Computed values

Ca<sub>4</sub>Mg<sub>3</sub>Zn<sub>2</sub> (No. 12) | r²SCAN | second-order elastic constant C<sub>11</sub>: 33.5 GPa | second-order elastic constant C<sub>12</sub>: 28.7 GPa | second-order elastic constant C<sub>13</sub>: 15.7 GPa | second-order elastic constant C<sub>22</sub>: 34.9 GPa | second-order elastic constant C<sub>23</sub>: 25.5 GPa | second-order elastic constant C<sub>33</sub>: 36.6 GPa
Ag<sub>3</sub>TaO<sub>4</sub> (No. 15) | HSE06 | calculated direct band gap: 2.46 eV | calculated E<sub>gap</sub> with SO coupling: 1.93 eV | calculated direct band gap with SOC: 2.44 eV